At the r²SCAN level, Ga$_7$CuLa$_2$ (P4mm) shows an absorption of a small sphere in water (400 to 700 nm) of 11 μm²/μm³ and an absorption of a small sphere in water (700 to 1350 nm) of 4.0 μm²/μm³.